PBEsol gives cubic ScPd2 [Fd-3m, cubic] (remark: doubtful: two programs disagree under PBEsol) a unit-cell volume of 403.3 Å³ and a number of formula units Z of 8.

r2SCAN gives trigonal TiTaNbRu3 [P3m1, trigonal] a unit-cell volume of 91.90 Å³ and a number of atoms in the cell of 6.

r2SCAN predicts that monoclinic Ag2HgSnS3Se [Cm, monoclinic] has a unit-cell volume (16 atoms) of 408.0 Å³ and a volume per atom of 25.50 Å³.

r2SCAN+rVV10 gives tetragonal MnNi3Be4 [I4/mmm, tetragonal] a unit-cell volume of 144.6 Å³ and a number of formula units Z of 2.

r2SCAN+U predicts that TiNbO4 [C2/m] has a unit-cell volume of 266.6 Å³, a number of atoms in the cell of 24 and a volume per atom of 11.11 Å³.

r2SCAN+rVV10 gives β-silver orthovanadate a unit-cell volume (Z = 2) of 238.6 Å³ and a volume per atom of 14.91 Å³.

r2SCAN predicts that tetragonal Sr2Pd4Zn3Ge [P-4m2, tetragonal] has a unit-cell volume (Z = 1) of 196.9 Å³.

r2SCAN+rVV10 gives orthorhombic CuMgAlTe3 [P2221, orthorhombic] a unit-cell volume (48 atoms) of 1392 Å³.